DFT results

We ran PET-MAD-S 1.6 (machine-learned potential) on ZnTiN2 [I41/amd] and found that its shear modulus (Hill average) is 114.2 GPa, its Young's modulus (Hill average) is 288.6 GPa, its elastic constant C11 is 386.0 GPa, its elastic constant C12 is 197.8 GPa, its elastic constant C13 is 136.2 GPa and its elastic constant C33 is 222.8 GPa.
We ran PET-OMAD-S (machine-learned potential) on the tungsten molybdenum silicide W3MoSi8 [P4/mmm, No. 123] and found that its shear modulus (Hill average) is 166.1 GPa, its Young's modulus (Hill average) is 394.8 GPa, its elastic constant C11 is 386.6 GPa, its elastic constant C12 is 117.8 GPa, its elastic constant C13 is 98.04 GPa and its elastic constant C33 is 507.1 GPa.